{"compound": "Pb2CdI6", "space_group": "P-31m", "system": "-0.75% biaxial strain in the (0001) plane", "method": "rVV10", "lowest optical phonon at the zone centre (negative if imaginary) [cm⁻¹]": 17.51}
{"compound": "BaSc2Pt9", "space_group": "No. 166", "method": "DFT (r2SCAN)", "interband ε2 (3 eV)": 15, "interband ε2 (5 eV)": 5.5}
{"compound": "KCaFeCl5", "space_group": "C2/c", "method": "r²SCAN+U+rVV10", "electron density of states mass [m_e]": 22, "effective density of conduction states at 300 K [per cm³]": 2.6e+21, "distance to the next conduction band of its spin [eV]": 0.00, "hole mass [m_e]": 29, "hole density of states mass [m_e]": 11, "effective density of valence states at 300 K [per cm³]": 8.6e+20}
{"compound": "AgIn6Ti16Se32", "space_group": "No. 160", "method": "DFT (r2SCAN)", "density [g/cm³]": 5.20, "energy above competing phases [meV/atom]": 67, "cohesive energy [eV/atom]": 4.26}
{"compound": "LaAlTe2", "space_group": "No. 6", "method": "r²SCAN+rVV10", "distance to the next valence band [eV]": 1.95}
{"compound": "HfZrW2C4", "space_group": "No. 12", "system": "neutral zirconium on the tungsten site, 32-atom cell", "method": "hybrid DFT (HSE06)", "density of states within about 0.4 eV of the Fermi level [states/eV per atom]": 0.238}
{"compound": "Au8In2Bi", "space_group": "No. 2", "method": "DFT (r2SCAN)", "shear modulus [GPa]": 16.1, "Young's modulus [GPa]": 45.4, "Poisson ratio": 0.41, "density [g/cm³]": 14.9, "hydrostatic bulk modulus [GPa]": 73.7, "universal anisotropy index": 1.2}
{"compound": "(10-10)-oriented BaIrSbO6 surface", "space_group": "No. 149", "system": "outermost layer Sb, subsurface 2 O, from the bulk band edges", "method": "DFT (r2SCAN)", "surface electron affinity [eV]": 5.0}
{"compound": "PbNiAtO6", "space_group": "No. 149", "method": "r²SCAN+U", "states at Fermi level with spin-orbit coupling [per eV per atom]": 0.13}
{"compound": "Ba3SbO6", "space_group": "No. 14", "method": "DFT (r2SCAN)", "log moment slope with log volume": 0.23, "hydrostatic bulk modulus [GPa]": 92.3}
{"compound": "Nb2Ru4TiAl", "space_group": "No. 123", "system": "1 + 1 superlattice", "method": "DFT (r2SCAN)", "energy of formation [eV per atom]": -0.6}
{"compound": "In2Sn", "space_group": "No. 225", "method": "DFT (r2SCAN)", "states at the Fermi level per eV per atom of its element (In 5s)": 0.076, "states at the Fermi level per eV per atom of its element (In 5p)": 0.14, "states at the Fermi level per eV per atom of its element (Sn 5s)": 0.069, "states at the Fermi level per eV per atom of its element (Sn 5p)": 0.13}
{"compound": "PtNi5", "space_group": "P-6m2", "system": "+0.75% biaxial strain in the (0001) plane", "method": "MEAM (force field)", "remark": "without LO-TO splitting", "top optical phonon [cm⁻¹]": 293}
{"compound": "TiRuAl3", "space_group": "No. 156", "method": "PBEsol+DMFT", "largest lasting moment of a d shell in the paramagnet [μB]": 0.158, "largest instantaneous moment of a d shell [μB]": 1.639, "mass enhancement of the quasiparticles": 1.145}
{"compound": "HfRhGa", "space_group": "No. 189", "method": "DFT (r2SCAN)", "elastic constant C11 [GPa]": 258.4, "elastic constant C12 [GPa]": 129.3, "elastic constant C13 [GPa]": 166.1, "elastic constant C33 [GPa]": 130.6, "elastic constant C44 [GPa]": 81.78}
{"compound": "Cu3PO4", "space_group": "No. 164", "system": "mobile electrons", "method": "r²SCAN with spin–orbit coupling", "remark": "The undoped crystal's own electrons and holes change the coefficient by 10 μV/K or more up to 10¹⁸ per cm³ at 600 K and up to 10¹⁹ at 900 K, and the second set's often at heavier doping and lower temperature too. Those values hang on the gap, and on giving electrons and holes the same relaxation time. r2SCAN usually makes a gap too narrow. HSE06 gives these bands a gap of 1.96 eV", "highest power factor over relaxation time (300 K) [×10¹⁰ W/(m K² s)]": 8.5, "highest power factor over relaxation time (600 K) [×10¹⁰ W/(m K² s)]": 20, "highest power factor over relaxation time (900 K) [×10¹⁰ W/(m K² s)]": 29}
{"compound": "Cu2AuGa", "space_group": "No. 123", "method": "DFT (r2SCAN)", "volume [Å³ per atom]": 14}
{"compound": "SrTiO3", "space_group": "I4/mcm", "system": "Cl migration by the interstitial mechanism, tetragonal, charge +1", "method": "DFT (r2SCAN)", "migration barrier (in all three dimensions) [eV]": 1.47}
{"compound": "glassy IGO (Ga:In = 95:5)", "method": "r²SCAN+rVV10", "remark": "a learned potential made the glass", "harmonic heat capacity (100 K) [J/(g K)]": 0.197, "harmonic heat capacity (150 K) [J/(g K)]": 0.298, "harmonic heat capacity (200 K) [J/(g K)]": 0.376, "harmonic heat capacity (250 K) [J/(g K)]": 0.437, "harmonic heat capacity (300 K) [J/(g K)]": 0.482, "harmonic heat capacity (400 K) [J/(g K)]": 0.540}
{"compound": "Co4AsP3Se4", "space_group": "No. 8", "method": "PBEsol+DMFT", "largest lasting moment of a d shell in the paramagnet [μB]": 0.066, "largest instantaneous moment of a d shell [μB]": 1.324, "mass enhancement of the quasiparticles": 1.166}
{"compound": "AgCuRuO4", "space_group": "No. 74", "method": "r²SCAN+U", "site moments (Ag) [μB]": 0.09, "site moments (Cu) [μB]": -0.57, "site moments (Ru) [μB]": 1.48}
{"compound": "YTi2Al20", "space_group": "No. 227", "method": "DFT (r2SCAN)", "shear modulus [GPa]": 63.1, "Young's modulus [GPa]": 155, "Poisson ratio": 0.23, "density [g/cm³]": 3.11, "hydrostatic bulk modulus [GPa]": 94.8, "universal anisotropy index": 0.16}
{"compound": "CePdGe", "space_group": "No. 194", "method": "DFT (r2SCAN)", "net moment [μB per atom]": 0.0}
{"compound": "CsTlIrF6", "space_group": "No. 149", "method": "DFT (r2SCAN)", "volume [Å³ per atom]": 23}